First-principles data

[r2SCAN] MgRhAs (P4/nmm): formation energy relative to the convex hull = 108 meV per atom, E_coh = 3.94 eV atom⁻¹, density of states at the Fermi level = 0.49 per eV per atom, bare electronic specific heat coefficient γ = 3.45 mJ/(mol K²), ρ_calc = 6.64 g/cc
[r2SCAN] orthorhombic actinium neptunium nitride Ac3NpN4 (Pmn21): formation energy relative to the convex hull = 3 meV per atom, E_coh = 5.62 eV atom⁻¹, density of states at the Fermi level = 0.13 per eV per atom, bare electronic specific heat coefficient γ = 2.48 mJ/(mol K²), ρ_calc = 8.70 g/cc, E_form (SOC) = -1.358 eV atom⁻¹
[r2SCAN] hexagonal BaLa2In6 intermetallic (P6/mmm): formation energy relative to the convex hull = 68 meV per atom, E_coh = 3.30 eV atom⁻¹, density of states at the Fermi level = 0.55 per eV per atom, bare electronic specific heat coefficient γ = 11.79 mJ/(mol K²), ρ_calc = 6.84 g/cc
[r²SCAN+U] monoclinic iron chromium vanadium oxide FeCrV4O12 (C2): heat capacity at constant volume (50 K) = 41 J/(mol K), heat capacity at constant volume (100 K) = 126 J/(mol K), heat capacity at constant volume (200 K) = 254 J/(mol K), heat capacity at constant volume (298 K) = 324 J/(mol K), heat capacity at constant volume (600 K) = 407 J/(mol K), heat capacity at constant volume (1000 K) = 432 J/(mol K)
[r2SCAN] tetragonal Bi2SmO4I (P4/mmm): S_vib at 50 K = 32.8 J/(mol K), S_vib at 100 K = 86.4 J/(mol K), S_vib at 200 K = 172.8 J/(mol K), S_vib at 298 K = 237.6 J/(mol K), S_vib at 600 K = 366.4 J/(mol K), S_vib at 1000 K = 466.4 J/(mol K)
[PBEsol+DMFT] tetragonal Hf3RhCo2 intermetallic (P4/mmm), (110)-oriented surface, t_film = 8.9 Å: γ = 13.434 mJ/(mol K²)
[PBEsol+DMFT] rhombohedral TaW3Mo3Al intermetallic (R3): γ = 18.088 mJ/(mol K²)
[r2SCAN] monoclinic hafnium tantalum germanide Hf2Ta3Ge4 (P21/c): formation energy relative to the convex hull = 0.0 meV per atom, E_coh = 6.38 eV atom⁻¹, density of states at the Fermi level = 0.32 per eV per atom, bare electronic specific heat coefficient γ = 6.84 mJ/(mol K²), ρ_calc = 12.8 g/cc, E_form (SOC) = -0.594 eV atom⁻¹
[r²SCAN+U] Na2MnCl4 (Pbam): heat capacity at constant volume (50 K) = 56.7 J/(mol K), heat capacity at constant volume (100 K) = 119.7 J/(mol K), heat capacity at constant volume (200 K) = 157.5 J/(mol K), heat capacity at constant volume (298 K) = 166.6 J/(mol K), heat capacity at constant volume (600 K) = 172.2 J/(mol K), heat capacity at constant volume (1000 K) = 173.6 J/(mol K)
[r2SCAN] monoclinic nickel aluminum silicide Ni2AlSi (P21): formation energy relative to the convex hull = 12 meV per atom, E_coh = 4.96 eV atom⁻¹, density of states at the Fermi level = 0.36 per eV per atom, bare electronic specific heat coefficient γ = 3.36 mJ/(mol K²), ρ_calc = 6.25 g/cc
[r2SCAN] hexagonal CePdHg intermetallic (P-62m): formation energy relative to the convex hull = 0.0 meV per atom, E_coh = 3.56 eV atom⁻¹, density of states at the Fermi level = 0.87 per eV per atom, bare electronic specific heat coefficient γ = 6.18 mJ/(mol K²), ρ_calc = 10.73 g/cc, E_form (SOC) = -0.748 eV atom⁻¹
[r2SCAN] Nb5In (P4/mmm): formation energy relative to the convex hull = 15 meV per atom, E_coh = 5.80 eV atom⁻¹, density of states at the Fermi level = 0.74 per eV per atom, bare electronic specific heat coefficient γ = 10.50 mJ/(mol K²), ρ_calc = 8.63 g/cc
[PBEsol+DMFT] trigonal Pt4NbSe8Te2 (P3m1), at 1 GPa: γ = 16.53 mJ/(mol K²)
[r²SCAN+rVV10] orthorhombic barium gold zirconium sulfide Ba2AuZrS5 (Cmc21): formation energy relative to the convex hull = 86 meV per atom, E_coh = 4.99 eV atom⁻¹, density of states at the Fermi level = 0.16 per eV per atom, bare electronic specific heat coefficient γ = 3.33 mJ/(mol K²), ρ_calc = 5.33 g/cc, E_form (SOC) = -1.698 eV atom⁻¹
[PET-MAD, harmonic, at constant volume, on a structure that the potential relaxed and DFT didn't] tetragonal tin niobium fluoride SnNbF6 (P42/nmc): harmonic heat capacity at 298 K by a learned potential = 170.4 J/(mol K)
[r2SCAN] LaRh2AsP (P4/nmm): formation energy relative to the convex hull = 66 meV per atom, E_coh = 5.39 eV atom⁻¹, density of states at the Fermi level = 0.48 per eV per atom, bare electronic specific heat coefficient γ = 5.65 mJ/(mol K²), ρ_calc = 8.40 g/cc
[r²SCAN+rVV10] Si0.37La0.36Hf0.27O1.82 glass (remark: a learned potential made the glass): phonon entropy Sph (T = 300 K) = 2.41 k_B per atom, zero-point energy = 75.9 meV per atom
[PBEsol+DMFT] tetragonal Co2Pt3 intermetallic (I4/mmm), (110)-oriented surface, t_film = 3.8 Å: γ = 152.20 mJ/(mol K²)
[PBEsol+DMFT] tetragonal zirconium titanium silver nitride ZrTi2AgN (P4/mmm): γ = 15.385 mJ/(mol K²)
[r²SCAN+rVV10] monoclinic Ba3B2S6 (C2/c): heat capacity at constant volume (50 K) = 80 J/(mol K), heat capacity at constant volume (100 K) = 148 J/(mol K), heat capacity at constant volume (200 K) = 205 J/(mol K), heat capacity at constant volume (298 K) = 231 J/(mol K), heat capacity at constant volume (600 K) = 260 J/(mol K), heat capacity at constant volume (1000 K) = 268 J/(mol K)
[r²SCAN+U] orthorhombic yttrium molybdenum oxide YMoO3 (Pnma): heat capacity at constant volume (50 K) = 15.5 J/(mol K), heat capacity at constant volume (100 K) = 42.0 J/(mol K), heat capacity at constant volume (200 K) = 79.5 J/(mol K), heat capacity at constant volume (298 K) = 98.5 J/(mol K), heat capacity at constant volume (600 K) = 117.0 J/(mol K), heat capacity at constant volume (1000 K) = 122.0 J/(mol K)
[r2SCAN] tetragonal strontium manganese arsenide SrMn2As2 (I4/mmm): heat capacity at constant volume (50 K) = 44.5 J/(mol K), heat capacity at constant volume (100 K) = 86.0 J/(mol K), heat capacity at constant volume (200 K) = 112.0 J/(mol K), heat capacity at constant volume (298 K) = 119.0 J/(mol K), heat capacity at constant volume (600 K) = 123.0 J/(mol K), heat capacity at constant volume (1000 K) = 124.0 J/(mol K)
[r2SCAN] monoclinic V2Co4Ni3 intermetallic (C2/m): formation energy relative to the convex hull = 81 meV per atom, E_coh = 4.74 eV atom⁻¹, density of states at the Fermi level = 0.96 per eV per atom, bare electronic specific heat coefficient γ = 20.43 mJ/(mol K²), ρ_calc = 8.59 g/cc
[r2SCAN] tetragonal scandium tungsten ruthenium boride Sc2WRu5B2 (P4/mbm): formation energy relative to the convex hull = 0.0 meV per atom, E_coh = 6.56 eV atom⁻¹, density of states at the Fermi level = 0.60 per eV per atom, bare electronic specific heat coefficient γ = 14.1 mJ/(mol K²), ρ_calc = 9.95 g/cc, E_form (SOC) = -0.569 eV atom⁻¹
[r2SCAN] tetragonal Ca2AgGa4Al3 intermetallic (P-4m2): formation energy relative to the convex hull = 39 meV per atom, E_coh = 3.28 eV atom⁻¹, density of states at the Fermi level = 0.22 per eV per atom, bare electronic specific heat coefficient γ = 5.2 mJ/(mol K²), ρ_calc = 4.53 g/cc
[a learned potential, harmonic, on a structure that the potential relaxed and DFT didn't] monoclinic GaCuGeP3 (C2): edge ratio ν_high/ν_low of the lowest-lying vibrational band gap predicted by an ML potential (1 for a gapless spectrum) = 1.05, zero-point vibrational energy (ZPVE) from a machine-learning interatomic potential = 45.8 meV per atom, vibrational entropy at 298 K by a learned potential = 157.8 J/(mol K)
[r2SCAN] monoclinic lanthanum yttrium sulfide La5YS6 (C2/m): formation energy relative to the convex hull = 8 meV per atom, E_coh = 5.86 eV atom⁻¹, density of states at the Fermi level = 0.59 per eV per atom, bare electronic specific heat coefficient γ = 16.6 mJ/(mol K²), ρ_calc = 5.45 g/cc
[r²SCAN, harmonic] tetragonal strontium iridium germanide SrIr4Ge2 (P42/mnm): phonon entropy at 298 K calculated with r2SCAN = 244.3 J/(mol K), highest Γ-point phonon frequency without LO-TO splitting (r2SCAN) = 240 cm^-1, r²SCAN minimum phonon frequency (negative if imaginary, otherwise set to 0) = 0 cm^-1, lowest zone-centre optical mode frequency calculated with r2SCAN (negative if imaginary) = 65 cm^-1, r2SCAN phonon frequency averaged over all modes = 153 cm^-1, zero-point energy EZP from r2SCAN phonons = 28.4 meV per atom
[r2SCAN] tetragonal CrFe4Al3 intermetallic (P4/mmm): formation energy relative to the convex hull = 160 meV per atom, E_coh = 4.18 eV atom⁻¹, density of states at the Fermi level = 0.61 per eV per atom, bare electronic specific heat coefficient γ = 11.52 mJ/(mol K²), ρ_calc = 6.07 g/cc
[r2SCAN] rhombohedral Sc3MgAu4 intermetallic (R-3m): formation energy relative to the convex hull = 0.0 meV per atom, E_coh = 4.26 eV atom⁻¹, density of states at the Fermi level = 0.48 per eV per atom, bare electronic specific heat coefficient γ = 8.96 mJ/(mol K²), ρ_calc = 10.37 g/cc, E_form (SOC) = -0.849 eV atom⁻¹
[r2SCAN] hexagonal SnMo4GeC2 (P-6m2): formation energy relative to the convex hull = 117 meV per atom, E_coh = 5.63 eV atom⁻¹, density of states at the Fermi level = 0.56 per eV per atom, bare electronic specific heat coefficient γ = 10.64 mJ/(mol K²), ρ_calc = 8.87 g/cc, E_form (SOC) = -0.018 eV atom⁻¹
[PBEsol+DMFT] trigonal Ni3In2 intermetallic (P-3m1): γ = 13.420 mJ/(mol K²)